Computed values

r2SCAN+SOC gives Au3HfPdSc (space group Imm2, No. 44) a unit cell volume of 427.1 Å³, a number of formula units Z of 4 and a volume per atom of 17.80 Å³.

GGA-PBEsol predicts that Al3Co (space group Pm-3m, No. 221) has a unit cell volume of 53.26 Å³ and a number of formula units Z of 1.

r²SCAN predicts that As2Ni (space group Pbca, No. 61) has a cell volume of 384.7 Å³, a number of formula units Z of 8 and a volume per atom of 16.03 Å³.

GGA-PBE predicts that AsPPbZn2 (space group P4mm, No. 99) has a unit-cell volume (5 atoms) of 120.8 Å³.

vdW-DF-cx predicts that CuPPd (space group F-43m, No. 216) has a unit cell volume (12 atoms) of 174.5 Å³ and a volume per atom of 14.54 Å³.

r²SCAN predicts that BaO3Ti (space group R-3, No. 148) has a cell volume V (hexagonal axes) of 431.6 Å³ and a number of atoms in the cell of 30.

r²SCAN gives C2MgNa2O6 (space group P-3, No. 147) a conventional cell volume of 125.4 Å³ and a number of atoms in the cell of 11.

r2SCAN+rVV10 predicts that BaBiCsSnTe5 (space group Cmc2_1, No. 36) has a unit cell volume (Z = 4) of 1430 Å³.

r²SCAN gives CN5Ti2W4 (space group P3m1, No. 156) a cell volume of 121.1 Å³, a number of formula units Z of 1 and a volume per atom of 10.09 Å³.

HSE12s+SOC gives Au2BaSr (space group P4/mmm, No. 123) a conventional cell volume of 120.9 Å³ and a number of atoms in the cell of 4.

r2SCAN+rVV10 gives Mg3BN3 (space group P-6m2) a unit-cell volume (Z = 1) of 86.10 Å³.

GGA-PBE predicts that Co6NiTa6 (space group R-3m, No. 166) has a conventional cell volume (hexagonal axes, Z = 3) of 535.9 Å³ and a volume per atom of 13.74 Å³.

SevenNet-0 (machine-learned potential) predicts that InScSe2 (space group R-3m, No. 166) has a unit cell volume (hexagonal axes, 12 atoms) of 313.8 Å³.

GGA-PBEsol gives Al2GaN3 (space group P3m1, No. 156) a unit cell volume (6 atoms) of 64.66 Å³.

r²SCAN predicts that GeHfO4 (space group C222_1, No. 20) has a unit cell volume of 603.7 Å³, a number of formula units Z of 4 and a volume per atom of 25.15 Å³.

GGA-PBE gives Ni (space group Fm-3m) a volume of the unit cell of 43.53 Å³ and a number of atoms in the cell of 4.

r²SCAN predicts that Fe8Mn3S16Si (space group P-4m2, No. 115) has a cell volume V (Z = 1) of 507.9 Å³.

r²SCAN gives Mg2PtSn (space group P4/mmm) a unit-cell volume of 76.91 Å³, a number of formula units Z of 1 and a volume per atom of 19.23 Å³.

r2SCAN+rVV10 gives Zn4Se3S (space group R3m) a cell volume V (hexagonal axes) of 519.8 Å³ and a number of formula units Z of 3.

r2SCAN+D3(BJ)-ATM gives C2Hf3P (space group P-3m1, No. 164) a unit cell volume (Z = 1) of 84.61 Å³.

PET-OMAD-S (machine-learned potential) gives CGe3Si3Sn (space group Amm2, No. 38) a unit cell volume of 295.4 Å³ and a number of atoms in the cell of 16.

GGA-PBEsol gives Ga2GeSnTi2 (space group P4mm, No. 99) a volume of the conventional unit cell of 105.5 Å³ and a number of formula units Z of 1.

GGA-PBEsol gives V4W (space group I4/m, No. 87) a unit cell volume of 135.8 Å³ and a number of formula units Z of 2.

GGA-PBE predicts that Ho4MnS7 (space group Cm, No. 8) has a cell volume V of 521.0 Å³, a number of atoms in the cell of 24 and a volume per atom of 21.71 Å³.